DFT results

Crystal; Symmetry; Method; Result
NaMgAsO4; #82; PET-OMat-S+D3(BJ) (machine-learned potential); "cell volume 213.6 Å³; number of formula units Z 2"
CsLi2Cl3; #63; rev-vdW-DF2; "cell volume 632.7 Å³; number of atoms in the cell 24"
YScPt2Ga10; #47; LDA; "cell volume 239.0 Å³; number of atoms in the cell 14"
Re2CoZn; #99; HSEsol; "cell volume (Z = 1) 54.70 Å³; volume per atom 13.68 Å³"
LaAgBi2; #129; r2SCAN+rVV10; cell volume (Z = 2) 224.6 Å³
ZnO; #136; RPBE; "cell volume 107.5 Å³; number of atoms in the cell 8"
PbSnSeTe; #160; GGA-PBEsol; "cell volume (hexagonal axes) 356.4 Å³; number of atoms in the cell 12; volume per atom 29.70 Å³"
Sc5Bi4S; I4/mmm; BEEF-vdW; "cell volume 521.2 Å³; number of atoms in the cell 20"